La2IrIn8 (P4/mmm) was studied in r2SCAN (remark: metallic, and in good metals electrons carry most of the heat), where its electronic thermal conductivity κ_e at 300 K estimated using the Wiedemann-Franz law equals 33 W/m·K, its Pugh's ductility index (B/G) equals 1.79, its longitudinal sound velocity equals 3.76 km s⁻¹, its shear sound velocity equals 2.13 km s⁻¹, its mean sound velocity v_m equals 2.37 km s⁻¹, its Debye characteristic temperature equals 240 K and its minimum lattice thermal conductivity equals 0.52 W/m·K.